Crystal  Symmetry  Method  Remark  Result
Na2TlFe3O6  P1, triclinic  r2SCAN meta-GGA  -  total spin moment 0.00 μB per formula unit
Gd3YV4O16  C222, orthorhombic  PBE+U  -  net moment per formula unit 21.00 μB
MgNi5  Cmmm, orthorhombic  r2SCAN meta-GGA  -  total magnetic moment per formula unit 2.71 μB
Sr2FeO3H  Immm  r²SCAN+rVV10  another spin order may be lower  total magnetic moment per formula unit 4.05 μB
zinc-blende manganese selenide  -  r2SCAN meta-GGA  not the ground state  total magnetic moment 5.0 μB per formula unit
Fe7Co24Pd  Pm-3m, cubic  r2SCAN meta-GGA  -  magnetic moment 63.38 μB/formula unit
MoFe4  Fmmm, orthorhombic  r2SCAN meta-GGA  doubtful; another spin order may be lower  magnetic moment 9.30 μB per formula unit
antiperovskite Mn3AlN  -  DFT (PBE)  other calculations of this phase find no net moment  magnetic moment per formula unit 2.86 μB
LaGaTe2  P21/m  r²SCANh  -  magnetic moment 0.00 μB per formula unit
Sc3HfTaSnB8Sb  P3m1, trigonal  r2SCAN meta-GGA  -  magnetic moment 0.00 μB per formula unit
magnesium orthosilicate (Mg2SiO4)  Cmmm, orthorhombic  r2SCAN meta-GGA  -  net magnetisation 0.00 μB per formula unit
RbFeSi3O8 feldspar  P-1, triclinic  r²SCAN+U  -  magnetic moment 0.00 μB per formula unit
Na2InGaGe4N8  P-4  r²SCAN+rVV10  -  net magnetic moment 0.00 μB/formula unit
KVMoO6  P2_1, monoclinic  DFT (PBEsol)  -  total magnetic moment per formula unit 0.00 μB
YTiP  I4/mmm, tetragonal  r2SCAN meta-GGA  the magnetic order is undecided  magnetic moment 0.22 μB/formula unit
Zn2GaPN4  I-4  HSEsol  -  total magnetic moment per formula unit 0.00 μB
SrBr2F  I4/mmm, tetragonal  r²SCAN+rVV10  -  total spin moment per formula unit 0.00 μB
Mo3Zn  Pm-3n, cubic  r2SCAN meta-GGA  -  net magnetisation 0.00 μB per formula unit
LiGaRh4O8  F-43m, cubic  r2SCAN meta-GGA  -  magnetic moment 0.00 μB per formula unit
Fe(C3H6O)2(SCN)2  P-1  r²SCAN+rVV10  -  magnetic moment 4.00 μB/formula unit
ZnGa2SiO6  Imma, orthorhombic  r2SCAN meta-GGA  -  magnetic moment per formula unit 0.00 μB
La5Zn4Ga  P4/mmm  r2SCAN meta-GGA  -  total spin moment 0.41 μB/formula unit
TiVN2  R-3m, rhombohedral  r2SCAN meta-GGA  -  total magnetic moment per formula unit 0.00 μB
H6SiC2P2O6  P6_3, hexagonal  r²SCAN+rVV10  -  net magnetic moment 0.00 μB per formula unit